Cu5 La2 Pd5 in Pmmm, orthorhombic | r²SCAN | energy above hull 7 meV/atom | cohesive energy 4.49 eV/atom | states at Fermi level 0.37 per eV per atom | unenhanced Sommerfeld coefficient 10.4 mJ/(mol K²) | density 9.24 g/cm³
Ta4Mo in R-3m | PBEsol+DMFT | electronic heat capacity coefficient γ 14.380 mJ/(mol K²)
Fe1 La1 Si2 in R-3m, rhombohedral | PBEsol+DMFT | electronic heat capacity coefficient γ 11.340 mJ/(mol K²)
Ge1 Hf1 Rh5 in P4/mmm, tetragonal | r²SCAN | energy above hull 78 meV/atom | cohesive energy 5.92 eV/atom | states at Fermi level 0.72 per eV per atom | unenhanced Sommerfeld coefficient 11.83 mJ/(mol K²) | density 11.91 g/cm³ | formation energy with spin-orbit coupling -0.568 eV/atom